At the r2SCAN+U level, CrZrSnO6 (space group P42nm) shows a Cv (T = 50 K) of 18.0 J/(mol K), a Cv (T = 100 K) of 61.2 J/(mol K), a Cv (T = 200 K) of 131.4 J/(mol K), a Cv (T = 298 K) of 169.2 J/(mol K), a Cv (T = 600 K) of 207.0 J/(mol K) and a Cv (T = 1000 K) of 217.8 J/(mol K). According to r²SCAN, PdSbTe (space group P3m1) has an energy above the convex hull of 74 meV per atom, a crystal binding energy relative to isolated atoms of 3.27 eV per atom, an electronic density of states at the Fermi level N(EF) of 0.44 per eV per atom, a bare linear specific-heat coefficient γb of 3.09 mJ/(mol K²), a mass per unit volume of 7.99 g/cm^3 and a ΔEf with SOC of -0.297 eV per atom.